Calculated properties

[r2SCAN] rock-salt scandium arsenide: density of states within about 0.2 eV of the Fermi energy = 0.108 states/eV per atom, directionally averaged bare plasma frequency = 2.582 eV, direction-averaged ρλ = 52.87 10⁻¹⁶ Ω m²
[PBE] C15 Ni2Lu: density of states within about 0.2 eV of the Fermi energy = 0.668 states/eV per atom